DFT results

PBEsol+DMFT gives VNb₂W₃ in No. 123 an electronic specific heat coefficient of 10.608 mJ/(mol K²).

PBEsol+DMFT gives TiCo₃Al₂ in No. 123 an electronic specific heat coefficient of 21.498 mJ/(mol K²).